Compound  Space group  Method  R2SCAN gap without the coupling [eV]  measured
K$_{2}$LiAgTe$_{2}$  No. 72  r2SCAN  2.11  -
Pd$_{3}$V$_{2}$S$_{8}$  No. 164  r2SCAN  1.02  -
Bi(TeO$_{3}$)F  No. 29  r2SCAN  3.78  -
Zn$_{3}$MoN$_{4}$  No. 31  r2SCAN  2.46  -
t-Se  -  r2SCAN  1.08  band gap 1.8 eV (298 K)
K$_{2}$SrZrSe$_{4}$  No. 10  r2SCAN  1.10  -
C$_{11}$H$_{10}$ClNO$_{3}$  No. 4  r2SCAN  2.95  -
K(H2SO4)(HSO4)  P21/c  r2SCAN  6.54  -